formula & symmetry & functional & result \\
\hline
CsRbIrF$_{6}$ & P312, trigonal & r2SCAN shifted to the HSE06 gap & computed energy difference ΔE (absorption onset minus band gap) 3.09 eV; photon energy hν at the 10 per micron onset of direct absorption 5.87 eV; direct contribution to the absorption coefficient at 589 nm 0.00 per μm; theoretical maximum power conversion efficiency of a 0.5 μm thick solar cell from direct absorption 1.0 % \\
Sr$_{2}$AcPaSb$_{4}$ & P2/m, monoclinic & r2SCAN+rVV10 shifted to the HSE06 gap & computed energy difference ΔE (absorption onset minus band gap) 0.16 eV; photon energy hν at the 10 per micron onset of direct absorption 1.13 eV; direct contribution to the absorption coefficient at 589 nm 36 per μm; theoretical maximum power conversion efficiency of a 0.5 μm thick solar cell from direct absorption 12.7 % \\
MoN$_{2}$F$_{5}$ & Immm, orthorhombic & r2SCAN+U+rVV10 shifted to the HSE06 gap & computed energy difference ΔE (absorption onset minus band gap) 0.14 eV; photon energy hν at the 10 per micron onset of direct absorption 3.77 eV; direct contribution to the absorption coefficient at 589 nm 0.00 per μm; theoretical maximum power conversion efficiency of a 0.5 μm thick solar cell from direct absorption 2.4 % \\
Cs$_{5}$As$_{2}$Br$_{2}$ & Cmce, orthorhombic & r2SCAN+rVV10 shifted to the HSE06 gap & computed energy difference ΔE (absorption onset minus band gap) 0.55 eV; photon energy hν at the 10 per micron onset of direct absorption 1.30 eV; direct contribution to the absorption coefficient at 589 nm 0.18 per μm; theoretical maximum power conversion efficiency of a 0.5 μm thick solar cell from direct absorption 8.2 % \\
K$_{2}$Pb$_{2}$Te$_{2}$S & C2/m, monoclinic & r2SCAN+rVV10 shifted to the HSE06 gap & computed energy difference ΔE (absorption onset minus band gap) 0.38 eV; photon energy hν at the 10 per micron onset of direct absorption 2.07 eV; direct contribution to the absorption coefficient at 589 nm 16 per μm; theoretical maximum power conversion efficiency of a 0.5 μm thick solar cell from direct absorption 21.6 % \\
Sr2YPaAs4 & P2/m & r2SCAN+rVV10 shifted to the HSE06 gap & computed energy difference ΔE (absorption onset minus band gap) 0.15 eV; photon energy hν at the 10 per micron onset of direct absorption 1.49 eV; direct contribution to the absorption coefficient at 589 nm 33 per μm; theoretical maximum power conversion efficiency of a 0.5 μm thick solar cell from direct absorption 21.5 % \\
UIBrF & R3m, rhombohedral & r2SCAN+rVV10 shifted to the HSE06 gap & computed energy difference ΔE (absorption onset minus band gap) 0.21 eV; photon energy hν at the 10 per micron onset of direct absorption 2.59 eV; direct contribution to the absorption coefficient at 589 nm 0.00 per μm; theoretical maximum power conversion efficiency of a 0.5 μm thick solar cell from direct absorption 13.5 % \\
PbSe & P6$_{3}$/mmc, hexagonal & r2SCAN shifted to the HSE06 gap + spin-orbit coupling & computed energy difference ΔE (absorption onset minus band gap) 0.10 eV; photon energy hν at the 10 per micron onset of direct absorption 1.65 eV; theoretical maximum power conversion efficiency of a 0.5 μm thick solar cell from direct absorption 23.7 % \\
Y$_{2}$GeRuO$_{8}$ & C2, monoclinic & r2SCAN shifted to the HSE06 gap & computed energy difference ΔE (absorption onset minus band gap) 0.06 eV; photon energy hν at the 10 per micron onset of direct absorption 2.23 eV; direct contribution to the absorption coefficient at 589 nm 2.4 per μm; theoretical maximum power conversion efficiency of a 0.5 μm thick solar cell from direct absorption 19.8 % \\
Tl$_{6}$SI$_{4}$ & P4/mnc, tetragonal & r2SCAN+rVV10 shifted to the HSE06 gap & computed energy difference ΔE (absorption onset minus band gap) 0.21 eV; photon energy hν at the 10 per micron onset of direct absorption 3.08 eV; direct contribution to the absorption coefficient at 589 nm 0.68 per μm; theoretical maximum power conversion efficiency of a 0.5 μm thick solar cell from direct absorption 16.2 % \\
Ra$_{4}$Te$_{3}$Se & Cmmm, orthorhombic & r2SCAN+rVV10 shifted to the HSE06 gap & computed energy difference ΔE (absorption onset minus band gap) 0.23 eV; photon energy hν at the 10 per micron onset of direct absorption 3.09 eV; direct contribution to the absorption coefficient at 589 nm 0.00 per μm; theoretical maximum power conversion efficiency of a 0.5 μm thick solar cell from direct absorption 6.6 % \\
Sr$_{3}$LaCo$_{2}$Ta$_{2}$O$_{12}$ & Pm, monoclinic & r2SCAN+U shifted to the HSE06 gap & computed energy difference ΔE (absorption onset minus band gap) 0.41 eV; photon energy hν at the 10 per micron onset of direct absorption 3.39 eV; direct contribution to the absorption coefficient at 589 nm 0.052 per μm; theoretical maximum power conversion efficiency of a 0.5 μm thick solar cell from direct absorption 12.7 % \\
U$_{2}$O$_{2}$Cl$_{5}$ & Cmmm, orthorhombic & r2SCAN+U shifted to the HSE06 gap & computed energy difference ΔE (absorption onset minus band gap) 0.01 eV; photon energy hν at the 10 per micron onset of direct absorption 1.35 eV; direct contribution to the absorption coefficient at 589 nm 0.00 per μm \\
RbBaCrO$_{4}$ & Pnma, orthorhombic & r2SCAN+U shifted to the HSE06 gap & computed energy difference ΔE (absorption onset minus band gap) 0.23 eV; photon energy hν at the 10 per micron onset of direct absorption 4.06 eV; direct contribution to the absorption coefficient at 589 nm 0.00 per μm; theoretical maximum power conversion efficiency of a 0.5 μm thick solar cell from direct absorption 8.7 % \\
Sr$_{2}$ScCrO$_{6}$ & C2/m, monoclinic & r2SCAN+U shifted to the HSE06 gap & computed energy difference ΔE (absorption onset minus band gap) 0.24 eV; photon energy hν at the 10 per micron onset of direct absorption 1.63 eV; direct contribution to the absorption coefficient at 589 nm 12 per μm; theoretical maximum power conversion efficiency of a 0.5 μm thick solar cell from direct absorption 24.6 % \\
K2CdHfS4 & P2/m & r2SCAN shifted to the HSE06 gap & computed energy difference ΔE (absorption onset minus band gap) 0.19 eV; photon energy hν at the 10 per micron onset of direct absorption 3.29 eV; direct contribution to the absorption coefficient at 589 nm 0.89 per μm; theoretical maximum power conversion efficiency of a 0.5 μm thick solar cell from direct absorption 12.5 % \\